Computed values

PRhF6 (R-3) by PBEsol+SOC (remark: another spin order may be lower) -> magnetic moment 1.98 μB per formula unit
TeSeO4 (Ima2) by hybrid DFT (HSE06) -> total magnetic moment per formula unit 0.00 μB
GeIr2O6 (Pmma) by hybrid DFT (HSE06) -> net moment per formula unit 0.02 μB
Zr2MnZn6 (P-3m1) by DFT (r2SCAN) -> net moment 0.00 μB/formula unit
LiNi2Ge2 (P-3m1) by DFT (r2SCAN) -> total magnetic moment per formula unit 0.00 μB
ZnHfN2 (P6_3mc) by DFT (r2SCAN) -> net moment 0.00 μB/formula unit
FeCoB2 (Amm2) by DFT (PBEsol) (remark: other calculations of this phase find no net moment) -> net magnetic moment 0.70 μB/formula unit
GdCu2Sn2 (P4/nmm) by DFT (r2SCAN) -> total spin moment per formula unit 0.00 μB
Y2Te5 (Cmcm) by DFT (r2SCAN) -> magnetic moment per formula unit 0.00 μB
sodium hafnate (Immm) by hybrid DFT (HSE06) -> net moment 0.00 μB/formula unit
rock-salt rubidium fluoride by r2SCAN+U -> total magnetic moment 0.00 μB/formula unit
Fe2CoPd (P4/mmm) by DFT (PBE) (remark: another spin order may be lower) -> magnetic moment 7.75 μB/formula unit
RuFeIr4 (Pmmm) by DFT (r2SCAN) -> net moment 2.59 μB/formula unit
Ni2MnGa (I4/mmm) by DFT (LDA) -> total spin moment 3.91 μB per formula unit
Zr5Ga2C3 (R-3m) by DFT (r2SCAN) -> magnetic moment 0.00 μB per formula unit
CaAg2O4 (C2/c) by DFT (r2SCAN) -> total spin moment per formula unit 0.00 μB